| Compound | Space group | Method | Result |
|---|---|---|---|
| SrAg2O2 | I41/amd | r2SCAN meta-GGA | m_h* (ab plane) 1.2 m_e; effective mass of holes in the c direction 2.8 m_e |
| Na3Y2TiTe6 | C2/m | r2SCAN+rVV10 | b-axis hole mass m_h,b 1.6 m_e; hole eff. mass (5° from a) 7.2 m_e; hole effective mass m_h* at 5° from the (001) normal 16 m_e |